{"compound": "CsSn2VBr8", "space_group": "P-1", "method": "r2SCAN+U+rVV10", "size of the spin moment per vanadium atom with spin-orbit interaction included [μB]": 1.87, "total spin magnetization with SOC [μB per formula unit]": 2.00}
{"compound": "HfZrTiTe6", "space_group": "Cm", "system": "-1% uniaxial strain along [010]", "method": "rev-vdW-DF2", "volume per atom [Å³ per atom]": 28.6}
{"compound": "Fe2WAl", "space_group": "Fm-3m", "method": "DFT-r2SCAN", "size of the spin moment per iron atom with spin-orbit interaction included [μB]": 1.85}
{"compound": "Rb2K2IrO4", "space_group": "C2/m", "method": "DFT-r2SCAN", "principal component of the electric field gradient at the rubidium site [×10²¹ V/m²]": 9.18, "EFG asymmetry parameter η at the Rb site": 0.44, "size of the Rb NMR quadrupolar coupling C_Q [MHz]": 29.6, "highest NQR transition frequency for Rb [MHz]": 15.3, "principal component of the electric field gradient at the potassium site [×10²¹ V/m²]": 3.63, "EFG asymmetry parameter η at the K site": 0.66}